DFT results

formula & symmetry & functional & electronic density of states near the Fermi level (within about 0.2 eV) [states/eV per atom] & mean carrier speed at the Fermi energy [10⁵ m/s] \\
\hline
Sc2TeS & R3m & BEEF-vdW & 0.261 & 2.673 \\